Computed values

BaVF4 (space group Cmcm) by r2SCAN+U => antiferromagnetic ordering temperature 36 K, mean-field critical temperature 90 K, Curie–Weiss temperature -90 K, spin-wave bandwidth 16 meV, max. magnon speed 6.1 km s⁻¹
Li3Co4O8 (space group R-3m) by r2SCAN+U => antiferromagnetic ordering temperature 32 K, mean-field critical temperature 48 K, Curie–Weiss temperature 43 K, spin-wave bandwidth 37 meV, max. magnon speed 3.4 km s⁻¹, minimum spin-wave velocity 0.94 km s⁻¹
perovskite potassium nickel trifluoride by r2SCAN+U => antiferromagnetic ordering temperature 192 K, mean-field critical temperature 270 K, Curie–Weiss temperature -290 K, spin-wave bandwidth 69 meV, max. magnon speed 24 km s⁻¹; vs measured: Néel temperature = 246 K (perovskite, single crystal), Curie-Weiss temperature = -851 K (fit above 650 K)
KIrCl6 (space group C2/c) by r2SCAN+rVV10 => antiferromagnetic ordering temperature 79 K, mean-field critical temperature 118 K, Curie–Weiss temperature -102 K, spin-wave bandwidth 33 meV, max. magnon speed 20 km s⁻¹, minimum spin-wave velocity 9.8 km s⁻¹
MgFeF4 (space group C2/c) by r2SCAN+U => antiferromagnetic ordering temperature 3.6 K, mean-field critical temperature 7.1 K, Curie–Weiss temperature 3.6 K, spin-wave bandwidth 1.7 meV, max. magnon speed 0.17 km s⁻¹, minimum spin-wave velocity 0.05 km s⁻¹
Tl2CrCl5 (space group P4/mmm) by r2SCAN+U+rVV10 => antiferromagnetic ordering temperature 25 K, mean-field critical temperature 69 K, Curie–Weiss temperature -74 K, spin-wave bandwidth 12 meV, max. magnon speed 7.8 km s⁻¹, minimum spin-wave velocity 2.6 km s⁻¹
Y2Co (space group C2/m) by DFT-r2SCAN => antiferromagnetic ordering temperature 433 K, mean-field critical temperature 572 K, Curie–Weiss temperature 324 K
Cr5Al (space group Cmmm) by DFT-r2SCAN (remark: may be wrong, to judge by measurements) => antiferromagnetic ordering temperature 3260 K, mean-field critical temperature 4490 K, Curie–Weiss temperature -5080 K, spin-wave bandwidth 951 meV, max. magnon speed 190 km s⁻¹
half-Heusler GdPtSb by DFT-r2SCAN => antiferromagnetic ordering temperature 9.4 K, mean-field critical temperature 13 K, Curie–Weiss temperature -31 K, spin-wave bandwidth 1.5 meV, max. magnon speed 0.85 km s⁻¹, minimum spin-wave velocity 0.66 km s⁻¹
Li3TiV2O6 (space group P-1) by DFT-r2SCAN => antiferromagnetic ordering temperature 187 K, mean-field critical temperature 973 K, Curie–Weiss temperature -369 K, spin-wave bandwidth 298 meV, max. magnon speed 66 km s⁻¹
sodium ferrate(V) (Na3FeO4) (space group P2/c) by DFT-r2SCAN => antiferromagnetic ordering temperature 40 K, Curie–Weiss temperature -168 K, max. magnon speed 7.7 km s⁻¹, minimum spin-wave velocity 2.2 km s⁻¹
AgCoF3 (space group R-3c) by r2SCAN+U => antiferromagnetic ordering temperature 92 K, mean-field critical temperature 127 K, Curie–Weiss temperature -133 K, spin-wave bandwidth 22 meV, max. magnon speed 7.8 km s⁻¹